Calculated properties

## MgGa2Hf2Se8 (P-3m1)
r2SCAN+rVV10 results
total magnetic moment: 0.00 μB per formula unit

## SrCsBrCl₂ (Pnma)
PBE results
net moment: 0.00 μB/formula unit

## Dy2O3 (P-3m1)
r2SCAN results
remark: other calculations of this phase find no net moment
magnetic moment per formula unit: 10.0 μB

## PuSb (Fm-3m)
PBEsol results
remark: other calculations of this phase find no net moment
total magnetic moment per formula unit: 5.01 μB

## LaRhPH (I41md)
r2SCAN results
net magnetic moment: 0.00 μB per formula unit

## NiPdPtCo (Pmmm)
PBE results
remark: another spin order may be lower
total magnetic moment per formula unit: 3.42 μB

## Ni₃Mn (I4/mmm)
r2SCAN results
magnetic moment: 5.62 μB per formula unit

## TiCr₂NiSe₆ (R3)
HSE06 results
remark: another spin order may be lower
total magnetization per formula unit: 4.0 μ_B

## SrGe₂O₅ (C2/c)
r2SCAN results
net magnetic moment: 0.00 μB per formula unit

## LaCo4Zn (P-6m2)
PBEsol results
total magnetic moment: 4.63 μB per formula unit

## FeRb₃Se₂I₂ (I-4m2)
r2SCAN+rVV10 results
net moment: 0.00 μB/formula unit

## Sn₅RuU (P4/mmm)
HSE06 results
remark: another spin order may be lower
total spin moment: 2.37 μB/formula unit

## OsSc₂Li (Fm-3m)
r2SCAN results
net moment per formula unit: 0.00 μB

## Cs₂NiO₄ (C2/c)
r2SCAN+U results
net magnetic moment: 1.00 μB per formula unit

## BaSb₃ (Pm-3m)
r2SCAN+rVV10 results
net moment per formula unit: 0.00 μB

## CoFeB₂ (I-4m2)
LDA results
total spin moment per formula unit: 1.47 μB

## Zn₃TeS₂ (I-4m2)
r2SCAN+rVV10 results
magnetic moment per formula unit: 0.00 μB

## LiCa4B3N6 (Im-3m)
PBE results
total spin moment: 0.00 μB/formula unit

## K4Ac3PaS8 (R-3m)
r2SCAN+rVV10 results
total spin moment: 0.00 μB per formula unit

## Sn₂CaCl₆ (P-31m)
r2SCAN results
net moment per formula unit: 0.00 μB

## LaMg4Cu (P-62m)
r2SCAN results
magnetic moment: 0.00 μB per formula unit

## SrYO2 (P21/m)
r2SCAN results
net magnetisation: 0.03 μB per formula unit

## Fe₄TaSc (P6₃mc)
PBE results
remark: another spin order may be lower
magnetic moment: 5.87 μB per formula unit

## VTl₂RbS₄ (I-42m)
PBE results
magnetic moment per formula unit: 0.00 μB

## Mn3N (P6322)
PBEsol results
remark: not the ground state
magnetic moment: 2.50 μB per formula unit

## VAl₂₄B₇N₃₂ (P1)
r2SCAN results
remark: the magnetic order is undecided
net moment per formula unit: 2.00 μB

## MgSi₄O₉ (P-1)
HSE06 results
total magnetic moment: 0.00 μB per formula unit

## BeCd₂Te₃ (P3₁)
r2SCAN+rVV10 results
net moment: 0.00 μB/formula unit

## MoNb₂O₆ (Pna2₁)
r2SCAN results
magnetic moment: 0.00 μB per formula unit

## CsBiC₂O₆ (P2₁)
rev-vdW-DF2 results
magnetic moment per formula unit: 0.00 μB

## AuSH (Aem2)
r2SCAN+D4 results
total spin moment per formula unit: 0.00 μB

## manganese(II) oxide (Pmn2₁)
PBE+U results
magnetic moment: 0.00 μB per formula unit